Simulation summary

Conduction electrons in ordered Sr₁.₂₅Ca₀.₇₅Si (space group Pm) was studied in HSE06 with spin–orbit coupling, where its Seebeck coefficient at 600 K (doping 1e+18 per cm³) equals -449 μV/K, its Seebeck coefficient at 600 K (doping 1e+19 per cm³) equals -257 μV/K, its Seebeck coefficient at 600 K (doping 1e+20 per cm³) equals -109 μV/K and its Seebeck coefficient at 600 K (doping 1e+21 per cm³) equals -66 μV/K.
Conduction electrons in P1 Rh1 Se1 (space group P2₁3) was studied in r2SCAN with spin–orbit coupling (remark: The undoped crystal's own electrons and holes change the coefficient by 10 μV/K or more up to 10¹⁸ per cm³ at 900 K, and the second set's often at heavier doping and lower temperature too. Those values hang on the gap, and on giving electrons and holes the same relaxation time. r2SCAN usually makes a gap too narrow. HSE06 gives these bands a gap of 1.79 eV), where its Seebeck coefficient at 600 K (doping 1e+18 per cm³) equals -813 μV/K, its Seebeck coefficient at 600 K (doping 1e+19 per cm³) equals -615 μV/K, its Seebeck coefficient at 600 K (doping 1e+20 per cm³) equals -417 μV/K and its Seebeck coefficient at 600 K (doping 1e+21 per cm³) equals -224 μV/K.
Free holes in monoclinic Cu₂SiS₃ (space group Cc) was studied in HSE06 with spin–orbit coupling, where its Seebeck coefficient at 600 K (doping 1e+18 per cm³) equals 603 μV/K, its Seebeck coefficient at 600 K (doping 1e+19 per cm³) equals 406 μV/K, its Seebeck coefficient at 600 K (doping 1e+20 per cm³) equals 222 μV/K and its Seebeck coefficient at 600 K (doping 1e+21 per cm³) equals 111 μV/K.
Free holes in Cd2 O1 S1 (space group I4̄2d) was studied in r2SCAN with spin–orbit coupling (remark: The undoped crystal's own electrons and holes change the coefficient by 10 μV/K or more up to 10¹⁸ per cm³ at 600 K and up to 10¹⁹ at 900 K, and the second set's often at heavier doping and lower temperature too. Those values, of which some even have their sign reversed, hang on the gap, and on giving electrons and holes the same relaxation time. r2SCAN usually makes a gap too narrow. HSE06 gives these bands a gap of 1.33 eV), where its Seebeck coefficient at 600 K (doping 1e+18 per cm³) equals 660 μV/K, its Seebeck coefficient at 600 K (doping 1e+19 per cm³) equals 494 μV/K, its Seebeck coefficient at 600 K (doping 1e+20 per cm³) equals 306 μV/K and its Seebeck coefficient at 600 K (doping 1e+21 per cm³) equals 155 μV/K.